Computed values

Within r2SCAN+rVV10, orthorhombic GaAl4Sb5 (Imm2, orthorhombic) is found to have a lattice thermal conductivity along a at 300 K by the Boltzmann equation in r2SCAN of 41.83 W/(m K), a lattice thermal conductivity along b at 300 K by the Boltzmann equation in r2SCAN of 32.62 W/(m K), a lattice thermal conductivity along c at 300 K by the Boltzmann equation in r2SCAN of 36.63 W/(m K), a free path beyond which half of the heat is carried at 300 K by the Boltzmann equation in r2SCAN of 757.1 nm, a mean lattice thermal conductivity with one isotope of each element at 300 K by the Boltzmann equation in r2SCAN of 37.75 W/(m K) and a share of the heat-carrying phonons' scattering that is by four-phonon collisions at 300 K by the Boltzmann equation in r2SCAN of 16.5 %.

triclinic Al2Si4O10(O2) (P-1, triclinic) was studied in r2SCAN+rVV10, where its lattice thermal conductivity along a at 300 K by the Boltzmann equation in r2SCAN equals 26.86 W/(m K), its lattice thermal conductivity along b at 300 K by the Boltzmann equation in r2SCAN equals 27.53 W/(m K), its lattice thermal conductivity along c at 300 K by the Boltzmann equation in r2SCAN equals 3.12 W/(m K), its free path beyond which half of the heat is carried at 300 K by the Boltzmann equation in r2SCAN equals 38.6 nm, its mean lattice thermal conductivity with one isotope of each element at 300 K by the Boltzmann equation in r2SCAN equals 19.81 W/(m K) and its share of the heat-carrying phonons' scattering that is by four-phonon collisions at 300 K by the Boltzmann equation in r2SCAN equals 8.2 %.

tetragonal Zn2OS (I-42d, tetragonal) was studied in r2SCAN, where its lattice thermal conductivity along a at 300 K by the Boltzmann equation in r2SCAN equals 20.56 W/(m K), its lattice thermal conductivity along b at 300 K by the Boltzmann equation in r2SCAN equals 20.56 W/(m K), its lattice thermal conductivity along c at 300 K by the Boltzmann equation in r2SCAN equals 22.06 W/(m K), its free path beyond which half of the heat is carried at 300 K by the Boltzmann equation in r2SCAN equals 178.3 nm, its mean lattice thermal conductivity with one isotope of each element at 300 K by the Boltzmann equation in r2SCAN equals 22.31 W/(m K) and its share of the heat-carrying phonons' scattering that is by four-phonon collisions at 300 K by the Boltzmann equation in r2SCAN equals 11.6 %.

triclinic Lu4Hf3O12 (P-1, triclinic) was studied in r2SCAN, where its lattice thermal conductivity along a at 300 K by the Boltzmann equation in r2SCAN equals 3.34 W/(m K), its lattice thermal conductivity along b at 300 K by the Boltzmann equation in r2SCAN equals 3.04 W/(m K), its lattice thermal conductivity along c at 300 K by the Boltzmann equation in r2SCAN equals 2.68 W/(m K), its free path beyond which half of the heat is carried at 300 K by the Boltzmann equation in r2SCAN equals 39.2 nm, its mean lattice thermal conductivity with one isotope of each element at 300 K by the Boltzmann equation in r2SCAN equals 3.12 W/(m K) and its share of the heat-carrying phonons' scattering that is by four-phonon collisions at 300 K by the Boltzmann equation in r2SCAN equals 15.5 %.